DFT results

Crystal  Space group  Method  Result
SrCu2In3  No. 191  DFT-r2SCAN  intraband plasma frequency 5.82 eV; rms electron group velocity at E_F 9.77 ×10⁵ m/s; resistivity–mean free path product (ρλ) 14.8 ×10⁻¹⁶ Ω m²; lowest Drude plasma frequency 5.80 eV; maximum plasma frequency 5.88 eV; ρλ product along the best axis 14.4 ×10⁻¹⁶ Ω m²
FePt2O6  No. 162  DFT-r2SCAN  intraband plasma frequency 1.03 eV; rms electron group velocity at E_F 1.09 ×10⁵ m/s; resistivity–mean free path product (ρλ) 54.8 ×10⁻¹⁶ Ω m²; lowest Drude plasma frequency 0.91 eV; maximum plasma frequency 1.24 eV; ρλ product along the best axis 38.6 ×10⁻¹⁶ Ω m²
Ca2MgRh2In3  No. 8  DFT-r2SCAN  intraband plasma frequency 3.97 eV; rms electron group velocity at E_F 5.37 ×10⁵ m/s; resistivity–mean free path product (ρλ) 18.4 ×10⁻¹⁶ Ω m²; lowest Drude plasma frequency 2.02 eV; maximum plasma frequency 4.75 eV; ρλ product along the best axis 11.3 ×10⁻¹⁶ Ω m²
La2Pd4As3Te  P-4m2  DFT-r2SCAN  intraband plasma frequency 3.84 eV; rms electron group velocity at E_F 5.02 ×10⁵ m/s; resistivity–mean free path product (ρλ) 18.0 ×10⁻¹⁶ Ω m²; lowest Drude plasma frequency 3.14 eV; maximum plasma frequency 4.15 eV; ρλ product along the best axis 15.7 ×10⁻¹⁶ Ω m²
Mg2RhGe  No. 194  DFT-r2SCAN  intraband plasma frequency 5.15 eV; rms electron group velocity at E_F 8.56 ×10⁵ m/s; resistivity–mean free path product (ρλ) 16.9 ×10⁻¹⁶ Ω m²; lowest Drude plasma frequency 1.48 eV; maximum plasma frequency 6.22 eV; ρλ product along the best axis 11.8 ×10⁻¹⁶ Ω m²
YTi2Pd8  No. 12  DFT-r2SCAN  intraband plasma frequency 2.66 eV; rms electron group velocity at E_F 2.84 ×10⁵ m/s; resistivity–mean free path product (ρλ) 21.5 ×10⁻¹⁶ Ω m²; lowest Drude plasma frequency 2.25 eV; maximum plasma frequency 2.89 eV; ρλ product along the best axis 18.4 ×10⁻¹⁶ Ω m²
CeAu3Al7  No. 167  DFT-r2SCAN  intraband plasma frequency 2.99 eV; rms electron group velocity at E_F 5.11 ×10⁵ m/s; resistivity–mean free path product (ρλ) 30.8 ×10⁻¹⁶ Ω m²; lowest Drude plasma frequency 1.80 eV; maximum plasma frequency 3.43 eV; ρλ product along the best axis 24.2 ×10⁻¹⁶ Ω m²
Mn2RhZn  No. 216  DFT-r2SCAN  intraband plasma frequency 3.58 eV; rms electron group velocity at E_F 3.87 ×10⁵ m/s; resistivity–mean free path product (ρλ) 15.3 ×10⁻¹⁶ Ω m²
CaYGa6  No. 25  DFT-r2SCAN  intraband plasma frequency 4.92 eV; rms electron group velocity at E_F 7.31 ×10⁵ m/s; resistivity–mean free path product (ρλ) 15.9 ×10⁻¹⁶ Ω m²; lowest Drude plasma frequency 3.21 eV; maximum plasma frequency 5.83 eV; ρλ product along the best axis 11.9 ×10⁻¹⁶ Ω m²
HfIr2Al3  No. 26  DFT-r2SCAN  intraband plasma frequency 3.11 eV; rms electron group velocity at E_F 4.30 ×10⁵ m/s; resistivity–mean free path product (ρλ) 23.3 ×10⁻¹⁶ Ω m²; lowest Drude plasma frequency 2.78 eV; maximum plasma frequency 3.62 eV; ρλ product along the best axis 17.4 ×10⁻¹⁶ Ω m²
Sc3CF3  No. 148  r2SCAN+rVV10  intraband plasma frequency 1.97 eV; rms electron group velocity at E_F 2.00 ×10⁵ m/s; resistivity–mean free path product (ρλ) 27.6 ×10⁻¹⁶ Ω m²; lowest Drude plasma frequency 0.73 eV; maximum plasma frequency 2.36 eV; ρλ product along the best axis 19.6 ×10⁻¹⁶ Ω m²
LaAg3Si2  C2/m  DFT-r2SCAN  intraband plasma frequency 3.54 eV; rms electron group velocity at E_F 5.96 ×10⁵ m/s; resistivity–mean free path product (ρλ) 24.5 ×10⁻¹⁶ Ω m²; lowest Drude plasma frequency 2.60 eV; maximum plasma frequency 4.28 eV; ρλ product along the best axis 17.4 ×10⁻¹⁶ Ω m²
CaNi4Ag  No. 216  DFT-r2SCAN  intraband plasma frequency 3.53 eV; rms electron group velocity at E_F 3.11 ×10⁵ m/s; resistivity–mean free path product (ρλ) 13.5 ×10⁻¹⁶ Ω m²; charge-current spin polarization P_j -1 %
Ag2ZnAl3  No. 194  DFT-r2SCAN  intraband plasma frequency 6.35 eV; rms electron group velocity at E_F 8.42 ×10⁵ m/s; resistivity–mean free path product (ρλ) 11.2 ×10⁻¹⁶ Ω m²; lowest Drude plasma frequency 5.41 eV; maximum plasma frequency 6.77 eV; ρλ product along the best axis 9.89 ×10⁻¹⁶ Ω m²
Ru2P  No. 62  DFT-r2SCAN  intraband plasma frequency 2.24 eV; rms electron group velocity at E_F 1.98 ×10⁵ m/s; resistivity–mean free path product (ρλ) 21.1 ×10⁻¹⁶ Ω m²; lowest Drude plasma frequency 1.98 eV; maximum plasma frequency 2.52 eV; ρλ product along the best axis 18.1 ×10⁻¹⁶ Ω m²
CuNb4S8  P63/mmc  DFT-r2SCAN  intraband plasma frequency 1.78 eV; rms electron group velocity at E_F 1.96 ×10⁵ m/s; resistivity–mean free path product (ρλ) 33.9 ×10⁻¹⁶ Ω m²; lowest Drude plasma frequency 1.15 eV; maximum plasma frequency 2.02 eV; ρλ product along the best axis 27.5 ×10⁻¹⁶ Ω m²